Simulation summary

KGdCuO3 [Immm] was studied in r2SCAN+U with independent particles and r2SCAN+U's gap, where its electronic contribution to the relative permittivity at the independent-particle level equals 4.53, its abs. coeff. (589 nm) equals 1.43 per μm and its theoretical maximum solar cell efficiency for a film 50 nm thick equals 3.4 %.